Na2ScNpTe4 (P2/m) was studied in r2SCAN+rVV10 shifted to the HSE06 gap, where its calculated energy difference ΔE (absorption onset minus band gap) equals 0.34 eV, its optical absorption edge at 10 μm⁻¹ (direct transitions only) equals 2.12 eV, its direct optical absorption coefficient α at λ = 589 nm equals 9.1 per μm and its photovoltaic efficiency limit of a 0.5 μm film from direct optical transitions equals 23.0 %.
NaGe3AsP2 (Pmc21) was studied in r2SCAN shifted to the HSE06 gap, where its calculated energy difference ΔE (absorption onset minus band gap) equals 0.31 eV, its optical absorption edge at 10 μm⁻¹ (direct transitions only) equals 2.70 eV, its direct optical absorption coefficient α at λ = 589 nm equals 1.9 per μm and its photovoltaic efficiency limit of a 0.5 μm film from direct optical transitions equals 18.7 %.
Within r2SCAN shifted to the HSE06 gap, Na2S (P63/mmc) is found to have a calculated energy difference ΔE (absorption onset minus band gap) of 0.12 eV, an optical absorption edge at 10 μm⁻¹ (direct transitions only) of 4.21 eV, a direct optical absorption coefficient α at λ = 589 nm of 0.00 per μm and a photovoltaic efficiency limit of a 0.5 μm film from direct optical transitions of 5.8 %.
Within r2SCAN shifted to the HSE06 gap, BaGeRuO6 (P312) is found to have a calculated energy difference ΔE (absorption onset minus band gap) of 0.01 eV, an optical absorption edge at 10 μm⁻¹ (direct transitions only) of 2.39 eV, a direct optical absorption coefficient α at λ = 589 nm of 4.3 per μm and a photovoltaic efficiency limit of a 0.5 μm film from direct optical transitions of 28.0 %.
Within r2SCAN+rVV10 shifted to the HSE06 gap, InNb4Te8 (#44) is found to have a calculated energy difference ΔE (absorption onset minus band gap) of 0.04 eV, an optical absorption edge at 10 μm⁻¹ (direct transitions only) of 1.13 eV, a direct optical absorption coefficient α at λ = 589 nm of 16 per μm and a photovoltaic efficiency limit of a 0.5 μm film from direct optical transitions of 18.2 %.
Within r2SCAN shifted to the HSE06 gap, Na2LiHgF6 (#1) is found to have a calculated energy difference ΔE (absorption onset minus band gap) of 0.13 eV, an optical absorption edge at 10 μm⁻¹ (direct transitions only) of 1.71 eV, a direct optical absorption coefficient α at λ = 589 nm of 0.00 per μm and a photovoltaic efficiency limit of a 0.5 μm film from direct optical transitions of 17.1 %.
Sr3Pr2UP6 (#12) was studied in r2SCAN+rVV10 shifted to the HSE06 gap (remark: 4f levels left out), where its calculated energy difference ΔE (absorption onset minus band gap) equals 0.08 eV, its optical absorption edge at 10 μm⁻¹ (direct transitions only) equals 1.61 eV, its direct optical absorption coefficient α at λ = 589 nm equals 31 per μm and its photovoltaic efficiency limit of a 0.5 μm film from direct optical transitions equals 30.1 %.
Within r2SCAN+rVV10 shifted to the HSE06 gap, KBa4Bi3O (I4/mcm) is found to have a calculated energy difference ΔE (absorption onset minus band gap) of 0.23 eV, an optical absorption edge at 10 μm⁻¹ (direct transitions only) of 2.16 eV, a direct optical absorption coefficient α at λ = 589 nm of 5.0 per μm and a photovoltaic efficiency limit of a 0.5 μm film from direct optical transitions of 23.7 %.